Task: estimate the DFT-r2SCAN result for Br5 Hg3 K3 O6 S2 (Pnma).
Answer: average partial charge on potassium by Bader partitioning 0.90 e, average partial charge on mercury by Bader partitioning 0.64 e, average partial charge on sulfur by Bader partitioning 3.08 e, average partial charge on bromine by Bader partitioning -0.47 e and average partial charge on oxygen by Bader partitioning -1.41 e

Q: What does DFT-HSE06 give for Cu vacancy in Cu2HgSiSe4 (Pmn21)?
A: The transition level ε(-/0) measured from the VBM is 0.04 eV and the transition level ε(-/0) measured down from the CBM is 1.01 eV.

Q: What does DFT-r2SCAN give for PdPtSi2 (P21/m)?
A: The calculated electronic band gap is 0.00 eV.

Task: estimate the r2SCAN+rVV10 result for C10H9BrO2 (P-1).
Answer: enthalpy of formation -0.18 eV per atom

Task: estimate the DFT-HSE06 result for a sulfur monovacancy (VS) in chalcostibite copper antimony disulfide (site 4c at 0.12 0.25 0.32) (remark: further charges may be stable).
Answer: transition level ε(0/2+) measured from the VBM 0.51 eV and transition level ε(0/2+) measured down from the CBM 1.11 eV

Task: estimate the DFT-r2SCAN result for a neutral boron monovacancy (VB) in B4 La1 Ru4 (P42/n) (B-rich).
Answer: defect formation energy (no ionic relaxation) 2.72 eV and ΔM_tot 0.0 μB

Q: What does r2SCAN+rVV10 give for Fm-3m Rb2TeCl6(111) on P63/mmc CaIn2P2(0001)?
A: The ideal work of separation is 0.822 J/m^2, the minimum interfacial distance is 2.39 Å and the interface dipole potential step ΔV is 0.591 eV.

Task: estimate the r2SCAN shifted to the HSE06 gap result for Cu15Nb2V3S20 (P-42m).
Answer: refractive index extrapolated to infinite wavelength 2.61, electronic dielectric constant 6.80, n(589 nm) 2.91, long-wavelength refractive-index anisotropy 0.003, refractive-index anisotropy at 589 nm 0.008 and direct absorption onset at α = 1 μm⁻¹ 2.57 eV

Task: estimate the DFT-HSE06 result for Ba1 Cu1 Na2 O8 V2 (C2/c).
Answer: largest magnitude of the magnetisation integrated over one Cu-centred atomic sphere 0.76 μB

Task: estimate the DFT-r2SCAN result for Co1 Ga2 Rh3 (P4/mmm).
Answer: Im ε_inter at ħω = 0.5 eV 48, Im ε_inter at ħω = 0.75 eV 24, Im ε_inter at ħω = 1 eV 24, Im ε_inter at ħω = 1.25 eV 24, Im ε_inter at ħω = 1.5 eV 21 and Im ε_inter at ħω = 2 eV 22

Task: estimate the DFT-r2SCAN result for FeNiSn4 (P4/mcc).
Answer: magnitude of the spin contribution to the iron magnetic moment in the presence of SOC 2.52 μB and net spin moment with SOC 2.16 μB per formula unit

Task: estimate the DFT-r2SCAN result for CoPd2Te2 (Ibam) (remark: the magnetic order is undecided).
Answer: largest site-resolved magnetic moment 0.43 μB, saturation magnetic polarisation Js 0.00 T, spin polarization ratio at the Fermi energy (absolute value) 0.00 % and energy gain of the FM state over the most stable alternative spin configuration -1 meV per magnetic atom

Task: estimate the DFT-r2SCAN result for Al3 Cu1 Hf2 (Cm).
Answer: N(EF) with SOC 0.35 per eV per atom and cohesive energy including spin-orbit coupling 4.90 eV per atom

Task: estimate the DFT-r2SCAN result for Mg2 Se1 Te1 (P4/mmm).
Answer: ab-plane effective electron mass 0.28 m_e and electron effective mass along c 0.24 m_e

Task: estimate the DFT-HSE06 result for As5 Ga1 In4 (I-4).
Answer: calculated electronic band gap 0.58 eV
In the lab, Ga0.2In0.8As (alloy, F-43m) shows a band gap of 0.51 eV (film, 300 K, direct, epitaxial single crystal on (100) GaAs, n = 1e17 to 1e18 cm-3, electroreflectance).

Task: estimate the r2SCAN+rVV10 result for Pd1 Se3 Sn1 (C2/m).
Answer: C44 17.0 GPa, C55 5.9 GPa, C66 6.8 GPa, C15 -0.1 GPa, C25 0.1 GPa and C35 2.1 GPa

Task: estimate the r2SCAN+U and HSE06 result for Mg2 Mn1 O6 V1 (P1) (remark: signs depend on the cell's orientation).
Answer: piezoelectric stress coefficient e11 -0.28 C m⁻², piezoelectric stress coefficient e12 -0.23 C m⁻², piezoelectric stress coefficient e13 -0.31 C m⁻², piezoelectric stress coefficient e14 0.70 C m⁻², piezoelectric stress coefficient e15 -1.50 C m⁻² and piezoelectric stress coefficient e16 -0.53 C m⁻²

Task: estimate the DFT-HSE06 result for CrF6 (chromium hexafluoride) (R-3).
Answer: calculated smallest direct gap 3.451 eV

Task: estimate the DFT-r2SCAN result for the Gd2 In1 Ni2(001) surface (Cmmm) (top layer half a plane of Gd, then Ni2In).
Answer: vertical relaxation of surface gadolinium (negative towards the centre of the slab) -0.21 Å

Q: What does r2SCAN+rVV10 give for Pt1 Te1 (R-3m)?
A: The net magnetic moment μ is 0.00 μ_B/atom.

Task: estimate the r2SCAN+rVV10 result for As1 N1 O1 (Pmn21).
Answer: calculated minimum direct band gap 0.89 eV

Q: What does r2SCAN+rVV10 give for the cubic TiC(100)/tetragonal ZnGa2Te4(100) interface (remark: this method failed a lab check: work of separation)?
A: The ideal work of separation is 0.259 J/m^2.

Q: What does r2SCAN+rVV10 with HSE06 band edges give for a tin dopant on an indium site (SnIn) in Ag1 In1 Mg2 Se4 (Cm) (in the growth that favours it most) (remark: further charges may be stable)?
A: The midgap formation energy is 0.52 eV.

Q: What does DFT-r2SCAN give for Na5Ho4Si4O16F (I-4) (at 300 K)?
A: The size of cubic forces relative to harmonic forces in per cent for classical thermal motion is 14 and the wave-like tunneling share of κL in percent is 29.